{"compound": "YLaO4", "space_group": "Cm", "method": "DFT-r2SCAN", "minimum nearest-neighbour distance [Å]": 1.487}
{"compound": "Ga2Zn2Au5", "space_group": "C2/m", "method": "DFT-PBEsol", "minimum nearest-neighbour distance [Å]": 2.576}
{"compound": "TaNbP2", "space_group": "Pc", "method": "DFT-r2SCAN", "minimum nearest-neighbour distance [Å]": 2.529}